Simulation summary

Mn3 Ru1 Ti4 in No. 47; r²SCAN; Ru-site V$_{zz}$ -0.53 ×10²¹ V/m²; (V$_{xx}$ − V$_{yy}$)/V$_{zz}$ at the Ru site 0.61; absolute value of eQV_zz/h at the ruthenium nucleus 5.94 MHz; maximum ruthenium nuclear quadrupole resonance (NQR) frequency 1.68 MHz